DFT results

As in Si(001) at +4% strain under H at Δμ = −0.2 eV was studied in LDA, where its surface free energy equals 0.479 J m⁻², its chemical potential Δμ at clearing equals -1.06 eV, its average surface stress σ<sub>s</sub> equals 0.198 N/m and its distance to the nearest boundary in the phase diagram equals 0.039 eV.